Calculated properties

With PET-MAD-S 1.6+D3(BJ) (machine-learned potential), we obtain for a freestanding sheet of monoclinic RhS3Sb in P21/m (1L nanosheet) a cleavage energy of 0.39 J/m².
Calculations on monoclinic N2O2S2Se in C2/c (P = 1.5 GPa) with PET-OMat-S+D3(BJ) (machine-learned potential) yield a lowest optical phonon frequency at Γ (imaginary shown as negative) of 69.82 1/cm.
Calculations on tetragonal FeIrRhTa in I-4m2 with r2SCAN yield a N(E_F) with SOC of 0.42 per eV per atom and a cohesive energy per atom with spin-orbit coupling (SOC) of 6.43 eV atom⁻¹.
With PBEsol, we obtain for cubic AuCu4Zr in F-43m (+1.6% biaxial strain parallel to (111)) a lowest optical phonon frequency at Γ (imaginary shown as negative) of 97.98 1/cm.
With r2SCAN, we obtain for orthorhombic In2O2Y5 in Imma a stiffness coefficient c11 of 143 GPa, a stiffness coefficient c12 of 44.5 GPa, a stiffness coefficient c13 of 40.0 GPa, a stiffness coefficient c22 of 113 GPa, a stiffness coefficient c23 of 62.4 GPa and a stiffness coefficient c33 of 119 GPa.
Calculations on orthorhombic RuTa5 in Cmmm (under uniaxial strain of +3% in the [100] direction) with PET-OMat-S (machine-learned potential) yield a strain-induced change in total energy of 7.109 meV atom⁻¹ and a uniaxial stress (tension positive) of 4.543 GPa.
Calculations on triclinic C13H16N2S in P-1 with HSE06 yield a calculated direct gap E_g^dir of 4.37 eV and a calculated band gap with SOC of 4.30 eV.
With r²SCAN+U, we obtain for monoclinic CrMg2O4 in C2/c an electron effective mass m_e* along the a direction of 2.2 m_0, an electron effective mass along the b axis of 2.4 m_0 and an out-of-plane (⊥ ab) electron effective mass m* of 5.2 m_0.
With r²SCAN+rVV10, we obtain for BaLaAuS3 in Cmcm a stiffness coefficient c11 of 114 GPa, a stiffness coefficient c12 of 42.2 GPa, a stiffness coefficient c13 of 25.8 GPa, a stiffness coefficient c22 of 76.0 GPa, a stiffness coefficient c23 of 34.8 GPa and a stiffness coefficient c33 of 103 GPa.
With PBEsol+D3(BJ), we obtain for GaSeI in P21/m (remark: doubtful: it relaxed to a cell whose proportions differ from the given one's by over 8%) an atomic volume of 28.3 Å³/atom.
Calculations on orthorhombic La3MoO7 in Pmn21 with r²SCAN+U yield a VBM offset between the two spin channels of 1.56 eV and a spin splitting between the conduction band edges of 0.43 eV.
With r2SCAN, we obtain for triclinic Ba5Hf2N6 in P-1 a VB1–VB2 splitting of 0.01 eV.
Calculations on tetragonal Se4TeZn5 in I-4m2 with r²SCAN shifted to the HSE06 gap yield a calculated onset–gap separation (E_onset − E_gap) of 0.08 eV, a direct absorption onset at α = 10 μm⁻¹ of 3.50 eV, a direct contribution to the absorption coefficient at 589 nm of 0.65 per μm and a maximum theoretical PV efficiency for a 0.5-micrometer-thick absorber (direct absorption only) of 18.5 %.
Calculations on tetragonal ClF2HgRb in P4/mmm with r2SCAN yield a calculated VBM–CBM gap of 0.76 eV.
Calculations on a silicon-on-aluminum substitution (Si_Al) in huntite-type holmium aluminum borate with r²SCAN with HSE06 band edges yield an E_ZPL (hole capture, initial charge 0) of 6.31 eV, a Franck-Condon shift d_FC for capture of a hole by a center of charge 0 of 2.41 eV, a mean energy of the phonons coupled to hole capture by a centre of charge 0 of 88 meV, a lower-bound estimate of the Huang–Rhys parameter S for hole trapping in charge state 0 of 27.2, a classical activation energy for non-radiative capture of a hole by the defect with charge 0 of 1.58 eV and a photoluminescence peak energy for radiative recombination of a valence-band hole with the defect in charge state 0 of 3.90 eV.
Calculations on orthorhombic MgSSe2Zn2 in Cmc21 with PBEsol yield a static dielectric constant of 8.8.
Calculations on monoclinic AgF6KRb in Cm with r2SCAN yield an average net Bader charge per Rb atom of 0.92 e, an average net Bader charge per K atom of 0.92 e, an average net Bader charge per Ag atom of 1.77 e and an average net Bader charge per F atom of -0.60 e.
With r2SCAN, we obtain for monoclinic Cu5Ni6Ta in P2/m a volume-specific absorption cross-section σ_abs/V of a small sphere in H₂O (400–700 nm) of 15 μm²/μm³ and a volume-specific absorption cross-section σ_abs/V of a small sphere in H₂O (700–1350 nm) of 3.5 μm²/μm³.
Calculations on CuMn3I8 in C2/m with r²SCAN+U+rVV10 yield a g(E_F) of 0.23 per eV per atom.
Calculations on trigonal Al2AsIn2Sb3 in P3m1 with PBEsol yield a ΔH_f of -0.12 eV atom⁻¹.
With r2SCAN, we obtain for tetragonal FePd6Pt2 in P42/mnm a calculated band gap with SOC of 0.00 eV.
With PBEsol, we obtain for CuInSi2O6 in R32 an atomic volume of 8.8 Å³/atom.
Calculations on hexagonal Ga3Sb3Zr10 in P-62m with r2SCAN yield a rigidity modulus of 64 GPa and a Young's modulus E of 162 GPa.
With r²SCAN with HSE06 band edges, we obtain for a carbon-on-oxygen substitution (C_O) in tetragonal Hf2N2O in I4/mmm a luminescence band width at 300 K for capture of a hole by the defect with charge -1 of 0.46 eV.